Calculated properties

1. Br$_{2}$I$_{4}$NbTl$_{2}$ (C2/m): r²SCAN+rVV10 m$_{e}$* (DOS) 2.2 m_0, N$_{c}$ at 300 K 8e+19 cm^-3, spacing of the two lowest conduction bands in the spin channel of the CBM 0.03 eV, m$_{h}$* 2.6 m_0, m*$_{DOS}$,h 2.9 m_0, valence band effective density of states N$_{v}$ at 300 K 1.2e+20 cm^-3
2. In$_{2}$PdSr$_{2}$ (C2/m): r2SCAN meta-GGA electric field gradient (EFG) V$_{zz}$ at palladium nuclei -5.57 ×10²¹ V/m², EFG asymmetry (Pd) 0.63, magnitude of the Pd quadrupole coupling constant 89.0 MHz, highest Pd NQR frequency 25.0 MHz